First-principles data

SevenNet-l3i5 (machine-learned potential) predicts that hexagonal CaAuAs in P6_3mc has a unit-cell volume of 137.3 Å³, a number of formula units Z of 2 and a volume per atom of 22.88 Å³.
DFT-PBEsol gives Al2B3As3Sb2 in Imm2 a unit-cell volume (20 atoms) of 374.6 Å³.
DFT-PBEsol predicts that orthorhombic TaVPd4Ni2 in C222 has a unit-cell volume (16 atoms) of 216.4 Å³.
optB88-vdW gives monoclinic K2AuF4 in C2/m a unit-cell volume (Z = 2) of 241.3 Å³.